triclinic Bi2F4Hg4O4Ta in P-1, wavelength: 633, thickness: 10 / r²SCAN+rVV10 / a* value: 0.00 / CIE 1976 colour parameter b*: 10 / chroma in the L*a*b* color space: 10 / solar absorptance of a flat surface: 47 % / daylight transmittance at a film thickness of 10 nm: 77 % / width of the photon-energy interval showing hyperbolic behaviour: 1.26 eV